DFT results

CuRuMo (space group I4mm, no. 107) by MACE-MPA-0 (machine-learned potential) -> E_form 0.14 eV/atom
Zn6Cu5Mn (space group Immm, no. 71) by r2SCAN -> ρλ product along the least favorable axis 11.1 ×10⁻¹⁶ Ω m², charge-current spin polarization P_j 54 %
WHfS2Te2 (space group P-6m2, no. 187) by rVV10 -> volume per atom 24.3 Å^3/atom
B2 GaCo, ε_[001] = -1%, uniaxial by SG4 (remark: without LO-TO splitting) -> maximum zone-center phonon frequency (no LO-TO splitting) 250 cm⁻¹
GaZr2N (space group R-3m, no. 166) by r2SCAN -> volume per atom 16.1 Å^3/atom
Nb2CaO6 (space group C2/m, no. 12), for T = 600 K by r2SCAN -> lattice thermal conductivity κ_L 3.6 W m⁻¹ K⁻¹, lattice thermal conductivity κ_l in the absence of isotopic disorder 3.6 W m⁻¹ K⁻¹, κ_ph with boundary scattering for 100 nm grains 3.0 W m⁻¹ K⁻¹, phonon thermal diffusivity D_ph 1.3 mm²/s, C_V 2.76 MJ/(m³ K), heat-capacity-weighted phonon–phonon linewidth in per cent of frequency 4.7
MoVF6 (space group R-3, no. 148), for T = 600 K by r²SCAN+U -> frequency at 50% cumulative lattice thermal conductivity 66 cm⁻¹, frequency at 90% cumulative lattice thermal conductivity 207 cm⁻¹
melt-quenched amorphous HfO2, Se_O center, avg. over sites by HSE06 (remark: this method missed its lab check; a learned potential made the glass) -> unrelaxed charge transition level from E_VBM, 0 → +1 in the 0 geometry 0.62 eV, 0 → +1 charge transition level below the conduction band bottom, atoms fixed in the relaxed structure of charge state 0 4.99 eV, unrelaxed charge transition level from E_VBM, -1 → 0 in the -1 geometry 4.09 eV, -1 → 0 charge transition level below the conduction band bottom, atoms fixed in the relaxed structure of charge state -1 1.59 eV